First-principles data

* ZrCuAl intermetallic in P-62m: r2SCAN volume of the unit cell (9 atoms) 148.5 Å³, volume per atom 16.50 Å³